## melt-quenched amorphous Ge13Sn13Si11Te63
r2SCAN+rVV10 results
remark: a learned potential made the glass
phonon entropy S_ph (T = 300 K): 5.57 k_B per atom
zero-point energy: 22.5 meV atom⁻¹